First-principles data

| Crystal | Space group | Theory | Cell volume V [Å³] | Number of formula units Z |
|---|---|---|---|---|
| Ag1 I6 Sb1 | P-31c, no. 163 | r²SCAN+rVV10 | 587.0 | 2 |